| crystal | space group | method | remark | result |
|---|---|---|---|---|
| Mn2Ga2S5 | P-3m1 | r2SCAN+rVV10 | - | elastic constant (C11) 116 GPa; elastic constant (C12) 43.2 GPa; elastic constant (C13) 18.7 GPa; elastic constant (C33) 61.4 GPa; elastic constant (C44) 15.9 GPa; elastic constant (C14) 1.5 GPa |
| Fe$_{2}$Y$_{7}$Te$_{2}$ | Imm2, No. 44 | r2SCAN meta-GGA | - | elastic constant (C11) 92.1 GPa; elastic constant (C12) 39.5 GPa; elastic constant (C13) 38.5 GPa; elastic constant (C22) 98.3 GPa; elastic constant (C23) 37.3 GPa; elastic constant (C33) 92.5 GPa |
| ordered CdSn$_{0.5}$Ge$_{0.5}$As$_{2}$ | I-4, No. 82 | r2SCAN+rVV10 | - | elastic constant (C16) 0.2 GPa |
| Cu2HgGeSe2S2 | C2 | r2SCAN meta-GGA | - | elastic constant (C44) 37.7 GPa; elastic constant (C55) 22.5 GPa; elastic constant (C66) 38.0 GPa; elastic constant (C15) -11.3 GPa; elastic constant (C25) 0.0 GPa; elastic constant (C35) 7.1 GPa |
| ordered Ba$_{0.125}$Sr$_{0.875}$TiO$_{3}$ | Pm-3m, No. 221 | r2SCAN meta-GGA | - | elastic constant (C11) 346 GPa; elastic constant (C12) 109 GPa; elastic constant (C44) 122 GPa |
| Bi2FeSbO8 | Cmmm | r2SCAN+U | - | elastic constant (C44) 46.6 GPa; elastic constant (C55) 102 GPa; elastic constant (C66) 28.8 GPa |
| La4PtSi3 | Pmm2 | r2SCAN meta-GGA | - | elastic constant (C11) 109 GPa; elastic constant (C12) 57.3 GPa; elastic constant (C13) 49.5 GPa; elastic constant (C22) 119 GPa; elastic constant (C23) 52.8 GPa; elastic constant (C33) 86.5 GPa |
| In$_{4}$AuRhSr$_{2}$ | Amm2, No. 38 | r2SCAN meta-GGA | - | elastic constant (C44) 24.0 GPa; elastic constant (C55) 23.9 GPa; elastic constant (C66) 49.6 GPa |
| SnMn$_{2}$F$_{8}$ | C2/m, No. 12 | r2SCAN+U | - | elastic constant (C11) 154 GPa; elastic constant (C12) 26.7 GPa; elastic constant (C13) 56.7 GPa; elastic constant (C22) 151 GPa; elastic constant (C23) 46.5 GPa; elastic constant (C33) 95.0 GPa |
| EuGa2Te4 | Cccm | r2SCAN+rVV10 | - | elastic constant (C11) 74.9 GPa; elastic constant (C12) 17.3 GPa; elastic constant (C13) 15.3 GPa; elastic constant (C22) 54.8 GPa; elastic constant (C23) 11.7 GPa; elastic constant (C33) 56.2 GPa |
| Chevrel-phase ErMo$_6$Se$_8$ | - | r2SCAN meta-GGA | - | elastic constant (C15) 3.4 GPa |
| Al$_{5}$Pt$_{3}$Er | Pnma, No. 62 | r2SCAN meta-GGA | - | elastic constant (C11) 196 GPa; elastic constant (C12) 113 GPa; elastic constant (C13) 120 GPa; elastic constant (C22) 224 GPa; elastic constant (C23) 106 GPa; elastic constant (C33) 203 GPa |
| MnMoS4 | Cmm2 | r2SCAN+rVV10 | elastically unstable | elastic constant (C11) 182 GPa; elastic constant (C12) 19.2 GPa; elastic constant (C13) 27.3 GPa; elastic constant (C22) 42.2 GPa; elastic constant (C23) 9.5 GPa; elastic constant (C33) 154 GPa |
| VTi$_{6}$Te$_{2}$ | P-62m, No. 189 | r2SCAN meta-GGA | - | elastic constant (C11) 180 GPa; elastic constant (C12) 110 GPa; elastic constant (C13) 76.4 GPa; elastic constant (C33) 152 GPa; elastic constant (C44) 67.6 GPa |
| C$_{9}$H$_{16}$O$_{5}$S | P2$_{1}$, No. 4 | r2SCAN+rVV10 | - | elastic constant (C44) 12.7 GPa; elastic constant (C55) 5.4 GPa; elastic constant (C66) 8.5 GPa; elastic constant (C15) 1.6 GPa; elastic constant (C25) -0.8 GPa; elastic constant (C35) 1.0 GPa |
| MgGeB$_{2}$O$_{6}$ | C2/c, No. 15 | r2SCAN meta-GGA | - | elastic constant (C44) 135 GPa; elastic constant (C55) 124 GPa; elastic constant (C66) 147 GPa; elastic constant (C15) 37.9 GPa; elastic constant (C25) -13.9 GPa; elastic constant (C35) 29.0 GPa |
| Cu$_{2}$Fe$_{3}$VP$_{6}$O$_{24}$ | P1, No. 1 | r2SCAN+U | - | elastic constant (C11) 174 GPa; elastic constant (C12) 117 GPa; elastic constant (C13) 83.9 GPa; elastic constant (C22) 201 GPa; elastic constant (C23) 95.7 GPa; elastic constant (C33) 190 GPa |
| LaMg2Zn4 | I4/mmm | r2SCAN meta-GGA | elastically unstable | elastic constant (C11) 127 GPa; elastic constant (C12) 35.1 GPa; elastic constant (C13) 34.9 GPa; elastic constant (C33) 85.3 GPa; elastic constant (C44) -2.9 GPa; elastic constant (C66) 16.9 GPa |
| (N$_{2}$H$_{6}$)(C$_{2}$O$_{2}$N$_{8}$) | P-1, No. 2 | r2SCAN+rVV10 | - | elastic constant (C44) 14.1 GPa; elastic constant (C55) 18.9 GPa; elastic constant (C66) 27.2 GPa; elastic constant (C14) 7.3 GPa; elastic constant (C15) 1.3 GPa; elastic constant (C16) -17.0 GPa |
| Ag3AuTe2 | I4132 | r2SCAN meta-GGA | - | elastic constant (C11) 57.7 GPa; elastic constant (C12) 40.4 GPa; elastic constant (C44) 14.1 GPa |
| Ca2RhTaO6 | P21/c | r2SCAN meta-GGA | - | elastic constant (C44) 85.4 GPa; elastic constant (C55) 68.2 GPa; elastic constant (C66) 131 GPa; elastic constant (C15) -4.0 GPa; elastic constant (C25) -9.9 GPa; elastic constant (C35) 25.3 GPa |
| VTa$_{2}$Te$_{6}$ | C2/m, No. 12 | r2SCAN+rVV10 | - | elastic constant (C46) 13.0 GPa |
| Ga$_{2}$In$_{2}$Ca$_{3}$ | C2/m, No. 12 | r2SCAN meta-GGA | - | elastic constant (C46) 3.5 GPa |
| Cr$_{6}$YS$_{8}$ | R-3, No. 148 | r2SCAN meta-GGA | - | elastic constant (C11) 101 GPa; elastic constant (C12) 34.3 GPa; elastic constant (C13) 50.2 GPa; elastic constant (C33) 174 GPa; elastic constant (C44) 42.0 GPa; elastic constant (C14) 15.6 GPa |
| InIr$_{2}$Ti$_{2}$ | P4/mbm, No. 127 | r2SCAN meta-GGA | - | elastic constant (C11) 265 GPa; elastic constant (C12) 161 GPa; elastic constant (C13) 121 GPa; elastic constant (C33) 338 GPa; elastic constant (C44) 55.0 GPa; elastic constant (C66) 65.9 GPa |
| InPt$_{2}$Mg$_{4}$Ge | P-6m2, No. 187 | r2SCAN meta-GGA | - | elastic constant (C11) 181 GPa; elastic constant (C12) 106 GPa; elastic constant (C13) 30.2 GPa; elastic constant (C33) 162 GPa; elastic constant (C44) 42.3 GPa |
| V$_{2}$Mn$_{2}$BaO$_{8}$ | R-3, No. 148 | r2SCAN+U | - | elastic constant (C15) 4.4 GPa |
| Zr$_{2}$B | R-3m, No. 166 | r2SCAN meta-GGA | - | elastic constant (C11) 270 GPa; elastic constant (C12) 57.6 GPa; elastic constant (C13) 64.8 GPa; elastic constant (C33) 215 GPa; elastic constant (C44) 36.7 GPa; elastic constant (C14) 14.6 GPa |
| Ru$_{3}$NiP$_{8}$ | P2/m, No. 10 | r2SCAN meta-GGA | - | elastic constant (C46) 10.3 GPa |
| MgCaSrAs$_{2}$ | Cmc2$_{1}$, No. 36 | r2SCAN+rVV10 and r2SCAN | - | elastic constant (C44) 29.6 GPa; elastic constant (C55) 39.6 GPa; elastic constant (C66) 44.8 GPa |
| CoFe$_{4}$Zr$_{5}$ | P4/mmm, No. 123 | r2SCAN meta-GGA | - | elastic constant (C11) 251 GPa; elastic constant (C12) 72.6 GPa; elastic constant (C13) 73.5 GPa; elastic constant (C33) 249 GPa; elastic constant (C44) 41.9 GPa; elastic constant (C66) 43.0 GPa |
| RhRb$_{2}$Cs$_{2}$O$_{4}$ | C2/m, No. 12 | r2SCAN meta-GGA | - | elastic constant (C44) 12.5 GPa; elastic constant (C55) 15.6 GPa; elastic constant (C66) 5.7 GPa; elastic constant (C15) 10.0 GPa; elastic constant (C25) 3.9 GPa; elastic constant (C35) 10.5 GPa |